Computed values

## Janus SnSSe [P3m1]
vdW-DF2 results
unit cell volume: 84.22 Å³
number of formula units Z: 1

## Cr-Co-Al compound CrCo₅Al₄ [P4/mmm]
PET-OMat-S (machine-learned potential) results
volume of the unit cell (10 atoms): 116.0 Å³

## Sr₂NH [R3m]
DFT-r2SCAN results
volume of the conventional unit cell (hexagonal axes, Z = 3): 240.3 Å³

## Pb₂CdHg₃Se₂Te₄ [Cm]
DFT-r2SCAN results
unit cell volume: 812.3 Å³
number of formula units Z: 2
volume per atom: 33.85 Å³

## Zn₂SSe [P6₃mc]
PET-MAD-S 1.6 (machine-learned potential) results
unit cell volume: 169.2 Å³
number of formula units Z: 2

## Ta₂PtSe₆ (tantalum platinum selenide) [C2/m]
r2SCAN+rVV10 results
volume of the unit cell (Z = 2): 403.0 Å³

## Pd-Ga compound Pd₁₃Ga₂ [P1̄]
DFT-r2SCAN results
unit cell volume (15 atoms): 222.3 Å³
volume per atom: 14.82 Å³

## Ba2InTaO6 [Fm-3m]
r2SCAN+U results
unit cell volume: 572.8 Å³
number of formula units Z: 4